DFT results

At the r2SCAN+rVV10 level, monoclinic RbLiGe2Cl6 [C2/c] shows an energy above the hull (EAH) of 55 meV per atom, an atomization energy per atom of 3.29 eV per atom and a crystal density of 2.79 g/cm³.
According to r2SCAN+U, tetragonal Sr2Pb2DyCu3O8 [P4/mmm] (remark: 4f levels left out) has an energy above the hull (EAH) of 13 meV per atom, a crystal density of 7.77 g/cm³, a net magnetisation without the 4f contribution of 0.00 μB per formula unit and a formation energy per atom including spin-orbit coupling of -1.971 eV per atom.
At the r²SCAN level, Rb2TiO3 [Cmce] shows an energy above the hull (EAH) of 6 meV per atom, an atomization energy per atom of 5.07 eV per atom and a crystal density of 3.71 g/cm³.
According to r2SCAN+rVV10, monoclinic RuHCl6 [C2/m] has an energy above the hull (EAH) of 31 meV per atom, an atomization energy per atom of 2.77 eV per atom and a crystal density of 2.95 g/cm³.
At the r²SCAN level, monoclinic K2(BF4)F2 [Cm] shows an energy above the hull (EAH) of 41 meV per atom, an atomization energy per atom of 4.27 eV per atom and a crystal density of 2.57 g/cm³.
At the r2SCAN+rVV10 level, monoclinic Cs2Si2Se5 [C2/c] shows an energy above the hull (EAH) of 0.0 meV per atom, an atomization energy per atom of 3.75 eV per atom and a crystal density of 3.92 g/cm³.
According to r²SCAN, triclinic CsPr(CO3)2 [P-1] (remark: 4f levels left out) has an energy above the hull (EAH) of 0.0 meV per atom and a crystal density of 4.34 g/cm³.
According to r2SCAN+U, monoclinic CoP4O12 [C2/c] has an energy above the hull (EAH) of 80 meV per atom and a crystal density of 3.00 g/cm³.
According to r2SCAN+rVV10, tetragonal cesium lithium titanium sulfide (Cs2Li2TiS4) [P4_2/mcm] has an energy above the hull (EAH) of 0.0 meV per atom, an atomization energy per atom of 4.08 eV per atom and a crystal density of 3.16 g/cm³.
According to r2SCAN+rVV10, Pb2Cu(OH)4Cl2 [P4mm] has an energy above the hull (EAH) of 5 meV per atom, an atomization energy per atom of 3.78 eV per atom, a crystal density of 5.51 g/cm³ and a formation energy per atom including spin-orbit coupling of -1.135 eV per atom. Experiment gives Pb2Cu(OH)4Cl2 (P4mm) a density of 5.48 g/cm³ (diaboleite, single crystal, calculated from measured cell, X-ray cell).
According to r2SCAN+rVV10, monoclinic CsSnSbSe3 [P2_1/m] has an energy above the hull (EAH) of 42 meV per atom, an atomization energy per atom of 3.21 eV per atom, a crystal density of 5.00 g/cm³ and a formation energy per atom including spin-orbit coupling of -0.677 eV per atom.
According to r²SCAN, La3PuO8 [Cmcm] has an energy above the hull (EAH) of 0.0 meV per atom, an atomization energy per atom of 6.46 eV per atom, a crystal density of 7.36 g/cm³ and a formation energy per atom including spin-orbit coupling of -3.370 eV per atom.
According to r²SCAN, orthorhombic uranium titanium niobium oxide (UTiNb2O10) [Fddd] has an energy above the hull (EAH) of 0.0 meV per atom, an atomization energy per atom of 6.77 eV per atom, a crystal density of 5.50 g/cm³ and a formation energy per atom including spin-orbit coupling of -3.101 eV per atom.
At the r2SCAN+rVV10 level, monoclinic Ca2SnGeTe4 [P2/m] shows an energy above the hull (EAH) of 86 meV per atom, an atomization energy per atom of 3.71 eV per atom, a crystal density of 5.24 g/cm³ and a formation energy per atom including spin-orbit coupling of -0.955 eV per atom.
According to r²SCAN, cubic iron scandium sulfide (FeSc2S4) [Fd-3m] has an energy above the hull (EAH) of 31 meV per atom, an atomization energy per atom of 5.20 eV per atom and a crystal density of 3.15 g/cm³.
According to r2SCAN+U, triclinic V4OF11 [P1] has an energy above the hull (EAH) of 0.0 meV per atom and a crystal density of 3.54 g/cm³.
According to r2SCAN+rVV10, Li3PaBr2Cl6 [C2/m] has an energy above the hull (EAH) of 61 meV per atom, an atomization energy per atom of 3.85 eV per atom, a crystal density of 3.51 g/cm³ and a formation energy per atom including spin-orbit coupling of -1.975 eV per atom.
At the r2SCAN+rVV10 level, triclinic C22H24N4NiO8 [P-1] shows an energy above the hull (EAH) of 154 meV per atom, an atomization energy per atom of 4.98 eV per atom and a crystal density of 1.63 g/cm³.
At the r²SCAN level, AuSb(PO4)2 [C2/m] shows an energy above the hull (EAH) of 30 meV per atom, an atomization energy per atom of 4.71 eV per atom, a crystal density of 4.69 g/cm³ and a formation energy per atom including spin-orbit coupling of -1.742 eV per atom.
According to r2SCAN+rVV10, Cu2(OH)3Cl [P21/m] has an energy above the hull (EAH) of 6 meV per atom, an atomization energy per atom of 3.74 eV per atom and a crystal density of 3.69 g/cm³. As measured, Cu2(OH)3Cl (P21/m) has a density of 3.598 g/cm³ (botallackite, from X-ray cell).
At the r²SCAN level, Ca5Si2As6 [Pbam] shows an energy above the hull (EAH) of 26 meV per atom, an atomization energy per atom of 3.90 eV per atom and a crystal density of 3.80 g/cm³.
According to r²SCAN, trigonal barium terbium iridium oxide (Ba3Tb2IrO9) [P-3m1] (remark: 4f levels left out) has an energy above the hull (EAH) of 0.0 meV per atom, a crystal density of 7.57 g/cm³, a net magnetisation without the 4f contribution of 0.00 μB per formula unit and a formation energy per atom including spin-orbit coupling of -2.794 eV per atom.
At the r²SCAN level, tetragonal lithium uranium nitride (LiUN2) [I4_1/amd] shows an energy above the hull (EAH) of 0.0 meV per atom, an atomization energy per atom of 5.58 eV per atom, a crystal density of 8.49 g/cm³ and a formation energy per atom including spin-orbit coupling of -1.462 eV per atom.
According to r²SCAN, orthorhombic copper molybdenum oxide (Cu2MoO4) [Fddd] has an energy above the hull (EAH) of 52 meV per atom, an atomization energy per atom of 4.90 eV per atom and a crystal density of 4.64 g/cm³.
According to r2SCAN+U+rVV10, CsYFe2Cl8 [P-1] has an energy above the hull (EAH) of 76 meV per atom and a crystal density of 3.11 g/cm³.
At the r2SCAN+rVV10 level, orthorhombic SbSAt [Pnma] shows an energy above the hull (EAH) of 0.0 meV per atom, a crystal density of 6.42 g/cm³ and a formation energy per atom including spin-orbit coupling of -0.265 eV per atom.
According to r2SCAN+rVV10, monoclinic Ra2GeTe2Se2 [P2_1/m] has an energy above the hull (EAH) of 0.0 meV per atom, an atomization energy per atom of 3.95 eV per atom, a crystal density of 6.22 g/cm³ and a formation energy per atom including spin-orbit coupling of -1.401 eV per atom.
At the r²SCAN level, monoclinic KPdCmO3 [C2/m] shows an energy above the hull (EAH) of 0.0 meV per atom, an atomization energy per atom of 4.96 eV per atom, a crystal density of 7.90 g/cm³, a total magnetic moment of 0.00 μB per formula unit and a formation energy per atom including spin-orbit coupling of -2.076 eV per atom.
According to r2SCAN+rVV10, triclinic C20H18CdN2O10 [P-1] has an energy above the hull (EAH) of 238 meV per atom, an atomization energy per atom of 5.02 eV per atom and a crystal density of 1.88 g/cm³.
At the r2SCAN+U level, orthorhombic NaLiFe(PO4)F [Pnma] shows an energy above the hull (EAH) of 4 meV per atom and a crystal density of 3.34 g/cm³.
At the r2SCAN+rVV10 level, Pt3TeS8 [R-3m] shows an energy above the hull (EAH) of 78 meV per atom, an atomization energy per atom of 4.04 eV per atom, a crystal density of 6.40 g/cm³ and a formation energy per atom including spin-orbit coupling of -0.255 eV per atom.
At the r2SCAN+U level, trigonal zinc manganese tin fluoride (ZnMnSnF6) [P-31c] shows an energy above the hull (EAH) of 60 meV per atom, a crystal density of 4.49 g/cm³ and a formation energy per atom including spin-orbit coupling of -2.595 eV per atom.